{"formula": "Mg2CdZn2Te5", "sg": "I-4m2", "case": "at 300 K", "xc": "r2SCAN+rVV10", "median mean free path of heat-carrying phonons [nm]": 83, "v_median of heat-carrying phonons [km s⁻¹]": 1.7, "median relaxation time τ of the heat carriers [ps]": 57}
{"formula": "AuSn₄(010) (Ccce) grown on SrS(100) (Fm3̄m)", "xc": "r2SCAN+rVV10", "shortest nearest-neighbor distance across the interface [Å]": 2.66, "interface dipole [eV]": 1.21}